With G0W0 from HSE06 with spin-orbit coupling, we obtain for Ga2AlTe3 in C2/m an inversion energy by G0W0 (negative if inverted) of 2.46 eV and a margin of the class by G0W0 of 2.46 eV.